Calculated properties

1. monoclinic Cd2VO4 (C2/m): MACE-MPA-0 (machine-learned potential) unit cell volume 196.2 Å³, number of formula units Z 2
2. ilmenite-type manganese metagermanate: r²SCAN+U+rVV10 unit cell volume (hexagonal axes) 311.7 Å³, number of formula units Z 6
3. orthorhombic MoOsSi (Pnma): r2SCAN unit cell volume (12 atoms) 170.9 Å³, volume per atom 14.24 Å³
4. Fe6Mn5Ni (Immm): PBEsol (remark: doubtful) unit cell volume (Z = 2) 249.2 Å³
5. monoclinic Mn2Hg2SeTe3 (Cm): r2SCAN unit cell volume 515.4 Å³, number of formula units Z 2, volume per atom 32.21 Å³
6. tetragonal Ti3FeAl4 (P4/mmm): MS-B86bl unit cell volume 121.3 Å³, number of atoms in the cell 8
7. rhombohedral GaAl2RhO6 (R-3): r2SCAN unit cell volume (hexagonal axes) 559.2 Å³, number of formula units Z 6
8. rhombohedral magnesium sulfide (R3m): r2SCAN unit cell volume (hexagonal axes) 353.2 Å³, number of formula units Z 9, volume per atom 19.62 Å³
9. cubic yttrium fluorosulfide (P213): r²SCAN+D4 unit cell volume 224.6 Å³, number of atoms in the cell 12
10. AlB2-type hafnium diboride: HSE06 unit cell volume 29.60 Å³, number of formula units Z 1, volume per atom 9.866 Å³
11. orthorhombic Ni2Cu (Immm): MACE-MPA-0 (machine-learned potential) unit cell volume 67.34 Å³, number of formula units Z 2
12. orthorhombic CuCdMnPtO6 (Pmmm): r²SCAN+rVV10 unit cell volume (40 atoms) 428.4 Å³
13. TiIrPtNi (Pmmm): HSE06 (remark: doubtful: the cells may be in different spin or electronic states, so their differences needn't come from the stated change) unit cell volume (4 atoms) 54.00 Å³
14. Ca2CuO2F2 (I4/mmm): HSE06 unit cell volume 179.6 Å³, number of formula units Z 2, volume per atom 12.83 Å³
15. orthorhombic Na3Ag2F5 (Immm): SevenNet-0 (machine-learned potential) unit cell volume (Z = 2) 287.2 Å³
16. rhombohedral InSb3Te6 (R3m): LDA unit cell volume (hexagonal axes) 924.8 Å³, number of atoms in the cell 30
17. cubic La7Hf (Fm-3m): r2SCAN unit cell volume (Z = 4) 1096 Å³
18. trigonal BaMg2P2O8 (P-3): PET-MAD-S 1.6 (machine-learned potential) unit cell volume 198.6 Å³, number of atoms in the cell 13
19. Sc5As4Se (I4/m): r2SCAN unit cell volume (Z = 2) 409.4 Å³
20. NiAsSe (Pmn21): HISS unit cell volume 100.4 Å³, number of atoms in the cell 6, volume per atom 16.73 Å³
21. Y2Mg2O5 (P21/m): r2SCAN unit cell volume 226.3 Å³, number of atoms in the cell 18
22. LiTlBr4 (C2/m): HSE06+D3(BJ) unit cell volume 322.9 Å³, number of formula units Z 2, volume per atom 26.91 Å³
23. monoclinic In2Sn3S7 (P21/m): HSE06 unit cell volume 555.6 Å³, number of atoms in the cell 24
24. ZrNiRu2B (P4/mmm): r2SCAN unit cell volume (5 atoms) 65.75 Å³